PBEsol+D3(BJ) gives C$_{5}$H$_{3}$I$_{2}$N in Fmm2 a cell volume V (44 atoms) of 643.1 Å³ and a volume per atom of 14.62 Å³.

r2SCAN gives Li$_{3}$Tl in Fm$\bar{3}$m a cell volume V (16 atoms) of 292.9 Å³ and a volume per atom of 18.31 Å³.

r2SCAN predicts that MnReO4 in P-1 has a volume of the unit cell of 133.7 Å³, a number of formula units Z of 2 and a volume per atom of 11.14 Å³.

SevenNet-0 (machine-learned potential) predicts that HfSiC$_{2}$ in R3m has a unit cell volume (hexagonal axes) of 155.4 Å³ and a number of formula units Z of 3.

r²SCAN+rVV10 predicts that gibbsite (aluminum hydroxide) has a cell volume (Z = 8) of 413.3 Å³.

PBE+U predicts that K$_{14}$Ni$_{2}$O$_{9}$ in P1 has a unit cell volume (25 atoms) of 523.0 Å³.

r2SCAN predicts that LaRh in P6$_{3}$/mmc has a volume of the unit cell (Z = 2) of 99.48 Å³.

PBE gives ordered In$_{0.5}$Ga$_{0.25}$Al$_{0.25}$Sb in Fmm2 a unit cell volume (64 atoms) of 2125 Å³ and a volume per atom of 33.20 Å³.

r2SCAN gives ZrNiP in P63/mmc a cell volume of 88.33 Å³, a number of atoms in the cell of 6 and a volume per atom of 14.72 Å³.

r²SCANh gives 2H-tungsten sulfoselenide a cell volume (6 atoms) of 121.0 Å³ and a volume per atom of 20.16 Å³.

r2SCAN gives Ca$_{2}$NiMoO$_{6}$ in P2$_{1}$/c a volume of the conventional unit cell (20 atoms) of 226.4 Å³.

r2SCAN gives Co$_{4}$Rh$_{3}$Pt in Fmm2 a unit cell volume of 408.6 Å³ and a number of atoms in the cell of 32.